Simulation summary

* Y2Rh3IrSi4 (space group P-4m2): r2SCAN volume 16.3 Å³ per atom
* ZrPdZn2 (space group P21/m): r2SCAN states at the Fermi level 0.73 per eV per atom